Computed values

* hexagonal EuCuSb (space group No. 194): DFT-PBEsol phonon-limited resistivity at 300 K 34.0 μΩ cm
* GeSbS (space group Pnna), at 600 K: r²SCAN+rVV10 frequency below which heat is carried in 100 nm grains (50%) 32 cm-1, frequency below which heat is carried in 100 nm grains (90%) 88 cm-1
* orthorhombic PrNiHg (131) surface (space group No. 63), without spin polarization: DFT (r2SCAN) surface energy 0.94 J/m2
* B1 CsBr: r²SCAN+rVV10 volume 47.1 Å³/atom
* pyrochlore-type Sc2Si2O7, Sb dopant on a Si site: the study of a defect (r²SCAN, along one configuration coordinate) width of the defect's emission band at half its height, at 300 K 0.57 eV, defect's Huang-Rhys factor 8.4
* Li2CaCrO4 (space group I-42m): r²SCAN+U energy above hull 40 meV/atom, density 3.27 g/cm³
* tetragonal ScMnCoC2 (space group No. 119): DFT (r2SCAN) electrons per atom (filled shells, C 2p) 3.3, band centre from the Fermi level (filled shells, C 2p) -4.95 eV
* trigonal Si3N4(10-10)/cubic K2Se(110) interface: r²SCAN+rVV10 work of separation 2.04 J/m², shortest distance across 2.25 Å, interface dipole 2.38 eV
* monoclinic CaC2-III, conduction electrons: HSE06 + SOC highest power factor over relaxation time (300 K) 7.6 ×10¹⁰ W/(m K² s), highest power factor over relaxation time (600 K) 21 ×10¹⁰ W/(m K² s), highest power factor over relaxation time (900 K) 38 ×10¹⁰ W/(m K² s)
* tetragonal NbVCo2Sb2 (space group No. 115): TM volume 16.7 Å³/atom
* CuAlCl4 (space group P-42c), interstitial H: r²SCAN with HSE06 band edges unpaired electrons (charge +1) 0.00, unpaired electrons (charge 0) 1, unpaired electrons (charge -1) 0.00
* NbCr3Al2C2 (space group P3m1): PET-OMat-S (machine-learned potential) bulk modulus 157 GPa
* Am2OI3 (space group C2/m): r²SCAN+rVV10 net spin moment (with spin-orbit coupling) 12.70 μB per formula unit
* tetragonal Sr4CoAu (space group No. 123): DFT (r2SCAN) (remark: doubtful) volume 37.8 Å³/atom
* triclinic P4O7S (space group No. 2): r²SCAN+rVV10 bulk over shear modulus 1.65, longitudinal sound speed 3.01 km/s, transverse sound speed 1.74 km/s, mean sound speed 1.93 km/s, Debye temperature 233 K, minimum lattice thermal conductivity 0.59 W/(m K)
* FeSnF4 (space group P-1): r²SCAN+U bulk over shear modulus 1.72, longitudinal sound speed 3.78 km/s, transverse sound speed 2.16 km/s, mean sound speed 2.40 km/s, Debye temperature 297 K, minimum lattice thermal conductivity 0.78 W/(m K)
* cubic Mn15O20Br6 (space group No. 225): r²SCAN+U vibrational free energy (50 K) 63 meV/atom, vibrational free energy (100 K) 61 meV/atom, vibrational free energy (200 K) 51 meV/atom, vibrational free energy (298 K) 33 meV/atom, vibrational free energy (600 K) -58 meV/atom, vibrational free energy (1000 K) -234 meV/atom
* HgC4N2H4Br2 (space group Imma): r²SCAN+rVV10 elastic constant (C44) 2.0 GPa, elastic constant (C55) 8.1 GPa, elastic constant (C66) 1.6 GPa
* rhombohedral Hf2W3 (space group No. 166), keeping the Ti2W3 lattice: PET-OMAD-S (machine-learned potential) lowest optical phonon at the zone centre (negative if imaginary) 136.6 cm⁻¹
* orthorhombic SrYCuSe2S (space group No. 63): DFT (r2SCAN) strongest Raman line 181 cm-1, strongest Raman line percent of area 34, strongest Raman line efficiency 450 ×10⁻⁹ per cm per sr, total Raman efficiency 1300 ×10⁻⁹ per cm per sr, mean electronic permittivity 6.61
* orthorhombic Nb2C(201)/orthorhombic Ba3P4(010) interface: r²SCAN+rVV10 shortest distance across 2.34 Å, interface dipole 1.36 eV
* Ca4Lu2Mn3Al9 (space group C2): DFT (r2SCAN) density 4.14 g/cm³, energy above competing phases 61 meV/atom, cohesive energy 3.59 eV/atom, states at Fermi level 0.53 per eV per atom
* cubic Ti3VMn2C (space group No. 227): DFT (r2SCAN) largest atomic moment 2.89 μB, magnetisation 0.27 T, size of the spin polarisation at Fermi level 30 %
* Li3In2(PO4)3 (space group R-3): DFT (r2SCAN) bulk over shear modulus 2.03, longitudinal sound speed 6.58 km/s, transverse sound speed 3.59 km/s, mean sound speed 4.00 km/s, Debye temperature 516 K, minimum lattice thermal conductivity 1.4 W/(m K)